Calculated properties

formula	symmetry	theory	result
AlBNP	Pmm2	DFT-PBEsol	unit-cell volume (4 atoms) 44.30 Å³; volume per atom 11.08 Å³
LiTlS	P3m1	DFT-PBEsol	unit-cell volume (Z = 1) 68.39 Å³; volume per atom 22.80 Å³
Na2LiWO3H3	R3	DFT-PBEsol	unit-cell volume (hexagonal axes, 30 atoms) 367.7 Å³
Ba2Cd2BiAsF2	P4mm	DFT-PBE	unit-cell volume 206.5 Å³; number of atoms in the cell 8; volume per atom 25.81 Å³
potassium iron trifluoride	I4/mcm	r2SCAN+U	unit-cell volume (Z = 4) 280.2 Å³
diamond-cubic Ge	Fd-3m	r2SCAN+D3(BJ)	unit-cell volume 181.1 Å³; number of atoms in the cell 8
ordered PbHf0.5Zr0.5O3	P4/mmm	LAK	unit-cell volume (10 atoms) 145.0 Å³
VCr	Pm-3m	DFT (LDA)	unit-cell volume (Z = 1) 23.29 Å³; volume per atom 11.65 Å³
CsHg2TlTe2Se2	C2	LAK	unit-cell volume (Z = 2) 657.0 Å³
Zn3Ru	P63/mmc	DFT-HSE06	unit-cell volume (Z = 2) 109.4 Å³
Y2TiPt3Ge4	P-4m2	DFT-r2SCAN	unit-cell volume 185.8 Å³; number of atoms in the cell 10
CoB2	Fm-3m	DFT-PBE	unit-cell volume 100.3 Å³; number of atoms in the cell 12
TaRuCoGa	P4/nmm	MACE-MPA-0 (machine-learned potential)	unit-cell volume (Z = 2) 111.8 Å³
WFeAl2Si2	F222	DFT-r2SCAN	unit-cell volume 315.6 Å³; number of atoms in the cell 24
Cd4CuO5	I4/m	DFT-PBEsol	unit-cell volume 246.5 Å³; number of atoms in the cell 20
krypton	Fm-3m	HSE06+D3	unit-cell volume 218.2 Å³; number of atoms in the cell 4; volume per atom 54.54 Å³
Ba6TiO8	Fm-3m	DFT-HSE06	unit-cell volume (Z = 4) 1198 Å³; volume per atom 19.96 Å³
Ta7Mo	C2/m	DFT-PBEsol	unit-cell volume 277.4 Å³; number of formula units Z 2
Mg2Cu2BeSi	Ama2	DFT-r2SCAN	unit-cell volume 322.1 Å³; number of atoms in the cell 24; volume per atom 13.42 Å³
Ru2RhPt	P2/m	optB86b-vdW	unit-cell volume 56.04 Å³; number of atoms in the cell 4
GaAlNP	P3m1	DFT-PBE	unit-cell volume 123.6 Å³; number of formula units Z 2
Y2Ru2Zn3	C2/m	DFT-r2SCAN	unit-cell volume (Z = 2) 262.6 Å³
NaSr2TcO6	P21/c	DFT-r2SCAN	unit-cell volume 267.2 Å³; number of formula units Z 2; volume per atom 13.36 Å³
CuV2S4	Fd-3m	vdW-DF2	unit-cell volume 1050 Å³; number of atoms in the cell 56